Simulation summary

MgMoRu₂ (Fm-3m) by r2SCAN meta-GGA -> V/N 14.5 A^3/atom
melt-quenched amorphous 74.2SiO₂·7.9Al₂O₃·13.5TiO₂·4.5B₂O₃ by r2SCAN+rVV10 (remark: a learned potential made the glass) -> mass density 2.48 g/cc